PET-OMAD-S (machine-learned potential) run on InGaNAs [Pmm2] finished: unit cell volume (Z = 3) = 222.7 Å³, volume per atom = 18.56 Å³
rSCAN run on CaSnO3 [R-3] finished: cell volume (hexagonal axes) = 401.8 Å³, number of formula units Z = 6
HSE run on SrScGa [P4/nmm] finished: unit cell volume = 174.0 Å³, number of formula units Z = 2
MS2 run on TiRhAs [F-43m] finished: cell volume V = 199.8 Å³, number of atoms in the cell = 12
Stillinger-Weber (force field) run on Zn3Hg3S4Te2 [P3m1] finished: unit-cell volume = 297.4 Å³, number of atoms in the cell = 12
GGA-PBEsol run on Ti4Rh [R-3m] finished: unit cell volume (hexagonal axes) = 231.5 Å³, number of formula units Z = 3, volume per atom = 15.43 Å³
GGA-PBEsol run on Mg2SiO4 [P-3m1] finished: unit-cell volume (14 atoms) = 146.7 Å³, volume per atom = 10.48 Å³
revTPSS run on defect chalcopyrite ZnGa2S4 [I-4] finished: cell volume V = 294.1 Å³, number of atoms in the cell = 14
r2SCAN+rVV10 run on anti-Ruddlesden-Popper Na4OI2 finished: volume of the conventional unit cell (Z = 2) = 335.3 Å³
r²SCAN run on Ir6ZnGa2Al3 [Immm] finished: cell volume = 324.7 Å³, number of formula units Z = 2, volume per atom = 13.53 Å³
r2SCAN+rVV10 run on EuAg2SiSe4 [I222] finished: unit-cell volume = 385.8 Å³, number of atoms in the cell = 16
r2SCAN+D3(BJ) run on C2H8Cl2N4Se2Zn [P-1] finished: unit cell volume (38 atoms) = 532.6 Å³
r²SCAN run on RbAu4Sn5 [P63/mmc] finished: cell volume V (Z = 2) = 536.8 Å³
GGA-PBE run on Cu2Sb [P4/nmm] finished: unit-cell volume = 99.91 Å³, number of formula units Z = 2, volume per atom = 16.65 Å³
r²SCAN run on La2AgZn3In4 [P-4m2] finished: unit cell volume = 232.5 Å³, number of atoms in the cell = 10, volume per atom = 23.25 Å³
r²SCAN run on Ta2Ag2Al2C [R-3m] finished: volume of the conventional unit cell (hexagonal axes, 21 atoms) = 328.2 Å³, volume per atom = 15.63 Å³
r²SCAN run on CsGeBiBr6 [P312] finished: volume of the unit cell (Z = 1) = 379.8 Å³, volume per atom = 42.20 Å³
r²SCAN run on Cs3Ga8Sn [I-4m2] finished: unit-cell volume = 668.2 Å³, number of formula units Z = 2
PET-OMat-S (machine-learned potential) run on MgO [P42/mnm] finished: unit-cell volume = 102.2 Å³, number of atoms in the cell = 8, volume per atom = 12.78 Å³
r²SCAN run on tetragonal CeC2 finished: unit cell volume (Z = 2) = 92.94 Å³
GGA-PBEsol run on Au5Co [Cmmm] finished: cell volume V = 192.8 Å³, number of atoms in the cell = 12
MS-B86bl run on Rb3AgMg4Sb4 [I4mm] finished: volume of the unit cell (Z = 2) = 836.2 Å³
DFT-LDA run on AgNi2Sn [Fm-3m] finished: unit cell volume = 217.8 Å³, number of atoms in the cell = 16
GGA-PBEsol run on LaLuY2O6 [Pm] finished: unit cell volume = 137.6 Å³, number of atoms in the cell = 10